formula  space group  functional  result
monoclinic ordered Zr0.6Ti0.4N  C2/m  PBE  conventional cell volume 224.1 Å³; number of atoms in the cell 20
tetragonal BaTiO3  P4mm  r2SCAN  conventional cell volume (5 atoms) 64.90 Å³
rhombohedral Li2CdZnF6  R3  r2SCAN  conventional cell volume (hexagonal axes) 329.7 Å³; number of formula units Z 3
tetragonal AgAuGaBO4  I-4  PBEsol  conventional cell volume (16 atoms) 180.1 Å³
CuPt-ordered In2PAs  R3m  PBEsol  conventional cell volume (hexagonal axes) 320.8 Å³; number of formula units Z 3
hexagonal LiRh  P-6m2  CHGNet 0.3.0 (machine-learned potential)  conventional cell volume (Z = 1) 26.82 Å³
tetragonal BaAu2F12  P-4m2  rev-vdW-DF2  conventional cell volume (15 atoms) 266.5 Å³
orthorhombic Hf3Ga5  Pmmm  r2SCAN  conventional cell volume 139.6 Å³; number of formula units Z 1
MgCdZn2Te4  I-42m  r2SCAN  conventional cell volume (16 atoms) 503.2 Å³
Sc2S3  R-3c  HSE06  conventional cell volume (hexagonal axes, 30 atoms) 633.2 Å³
cubic In6NBr3  Fm-3m  PBE+D4  conventional cell volume 1337 Å³; number of atoms in the cell 40
tetragonal Zr2PdIrCu2In2  P-4m2  HSE06  conventional cell volume (8 atoms) 136.6 Å³; volume per atom 17.07 Å³